DFT results

With DFT (r2SCAN), we obtain for Zn13Sr [Fm-3c, no. 226] an average QTAIM atomic volume of Sr of 19.4 Å^3 and an average QTAIM atomic volume of Zn of 15.5 Å^3.